Simulation summary

- chalcopyrite CdSiAs2: r²SCAN ∂Pa/∂T at constant strain at 300 K 1.3 MPa/K, thermal pressure coefficient along the b axis at 300 K 1.3 MPa/K, c-axis thermal pressure coefficient at 300 K 0.97 MPa/K
- Al5C3N (P63/mmc): r²SCAN ∂Pa/∂T at constant strain at 300 K 2.4 MPa/K, thermal pressure coefficient along the b axis at 300 K 2.4 MPa/K, c-axis thermal pressure coefficient at 300 K 5.1 MPa/K